{"compound": "tetragonal Zr2VAu intermetallic", "space_group": "P4/mmm", "method": "r²SCAN", "unscreened free-electron (Drude) plasma energy [eV]": 3.26, "smallest principal Drude plasma energy ħω_p [eV]": 3.06, "lowest plasmon energy ħω_pl [eV]": 13.71, "solar absorptance αs (opaque) [%]": 45, "luminous transmittance T_lum for a 10 nm thin film [%]": 24, "hyperbolic bandwidth [eV]": 0.00}
{"compound": "Sc5PSe5", "space_group": "C2/m", "method": "r²SCAN", "imaginary dielectric function ε2 (interband only) at 3 eV": 7.5, "imaginary dielectric function ε2 (interband only) at 5 eV": 8.0}
{"compound": "Ti6NbZn", "space_group": "P4/mmm", "method": "r²SCAN", "perceptual lightness L*": 78, "color coordinate a*": 2, "CIE 1976 b* coordinate": 4, "metric chroma C*ab": 4}
{"compound": "cubic ordered Cd0.25Zn0.75Se", "space_group": "P-43m", "system": "missing Cd atom", "method": "HSE", "remark": "further charges may be stable", "charge-state transition level (2+/0) under the CBM [eV]": 1.75, "charge-state transition level (0/2−) referenced to the VBM [eV]": 0.80, "charge-state transition level (0/2−) under the CBM [eV]": 1.30}
{"compound": "LaZr2Ir2", "space_group": "I4/mmm", "method": "GGA-PBEsol", "cell volume per atom [Å³/atom]": 22.2}
{"compound": "orthorhombic Ca2Pt2In intermetallic", "space_group": "Immm", "method": "r²SCAN", "remark": "metallic, and in good metals electrons carry most of the heat", "Pugh ratio (K/G)": 2.39, "longitudinal wave velocity [km/s]": 3.87, "transverse sound velocity [km/s]": 2.01, "Debye velocity [km/s]": 2.25, "T_Debye [K]": 237, "minimum lattice thermal conductivity κ_min [W/mK]": 0.55}
{"compound": "tetragonal silver gold indium sulfide AgAuIn2S4", "space_group": "I-42m", "method": "r2SCAN+rVV10", "mass density [g/cm³]": 5.74}
{"compound": "monoclinic HgAg2SiSe3S", "space_group": "Cm", "method": "r2SCAN+rVV10 and r2SCAN", "stiffness coefficient c44 [GPa]": 14.5, "stiffness coefficient c55 [GPa]": 18.0, "stiffness coefficient c66 [GPa]": 7.6, "stiffness coefficient c15 [GPa]": 2.2, "stiffness coefficient c25 [GPa]": 3.0, "stiffness coefficient c35 [GPa]": 2.4}